Compound  Symmetry  Theory  Result
Hg2BeTe3  No. 164  HISS  unit cell volume (Z = 1) 148.8 Å³
CNCl3  No. 62  r2SCAN+rVV10  cell volume V (Z = 4) 470.4 Å³
Hf3CN2  No. 164  PBEsol  volume of the unit cell (6 atoms) 70.24 Å³
AgCd2InSe4  No. 121  AM05  unit cell volume (16 atoms) 450.0 Å³; volume per atom 28.12 Å³
AgAu6In2  No. 136  r²SCAN  cell volume 328.1 Å³; number of formula units Z 2
BeCdGeO4  No. 82  SevenNet-0+D3(BJ) (machine-learned potential)  cell volume V (14 atoms) 170.4 Å³
CsCl-type GdAg  -  PBE  volume of the unit cell 50.10 Å³; number of formula units Z 1
AlB2-type chromium diboride  -  HSE06+D3  unit cell volume 23.01 Å³; number of atoms in the cell 3
SrCa5Ga4As8  C2  HSE06  unit cell volume 897.7 Å³; number of formula units Z 2; volume per atom 24.94 Å³
Ta8NbV5  No. 6  r²SCAN  volume of the unit cell (14 atoms) 230.1 Å³
HfTiSi2O8  No. 119  MACE-MPA-0 (machine-learned potential)  unit cell volume 252.4 Å³; number of formula units Z 2
AgSbSe2  C2/c  r2SCAN+rVV10  unit cell volume (Z = 4) 394.7 Å³; volume per atom 24.67 Å³
AuAg3  R-3m  EAM (force field)  volume of the conventional unit cell (hexagonal axes) 203.2 Å³; number of formula units Z 3
Ca5P8  No. 12  HSE06  volume of the unit cell 585.0 Å³; number of formula units Z 2
tin(IV) sulfide (SnS2)  No. 227  PBEsol  volume of the conventional unit cell (48 atoms) 1152 Å³
Mg5CdTe2SSe3  No. 25  HSE06  unit cell volume (12 atoms) 267.4 Å³